* LiFeF6 [R-3]: MS1 (remark: other calculations of this phase find no net moment) total magnetic moment per formula unit 3.00 Bohr magnetons
* orthorhombic PdAg4Cd2In2 [Fmmm]: r2SCAN magnetic moment per formula unit 0.00 μB